DFT results

r²SCAN+rVV10 gives a-Ge-Se-As (34 at.% Se and 25 at.% As, balance Ge) (remark: a learned potential made the glass) a vibrational entropy at 300 K of 4.61 k_B per atom and a zero-point energy of 28.0 meV/atom.
r²SCAN predicts that La<sub>2</sub>Cr<sub>2</sub>C<sub>2</sub>N (C2/m, No. 12) has an energy above hull of 99 meV/atom, a cohesive energy of 5.47 eV/atom, a states at Fermi level of 0.52 per eV per atom, an unenhanced Sommerfeld coefficient of 8.61 mJ/(mol K²) and a density of 6.88 g/cm³.